| composition | Sommerfeld coefficient [mJ/(mol K²)], measured |
|---|---|
| CeAu2Si2 | 11 |
| In (I4/mmm, body-centered tetragonal) | 1.69 |